DFT results

Q: What does r²SCAN+U give for Os<sub>2</sub>FeO<sub>6</sub> [P4<sub>2</sub>/mnm]?
A: The crystal density is 9.18 g cm⁻³, the E<sub>hull</sub> (compound itself excluded from the hull) is -14 meV per atom and the density of states at the Fermi level is 0.26 per eV per atom.

Task: estimate the r2SCAN meta-GGA result for NiBaSi<sub>3</sub> [I4mm].
Answer: crystal density 5.03 g cm⁻³, E<sub>hull</sub> (compound itself excluded from the hull) 100 meV per atom, crystal binding energy relative to isolated atoms 4.50 eV atom⁻¹ and density of states at the Fermi level 0.36 per eV per atom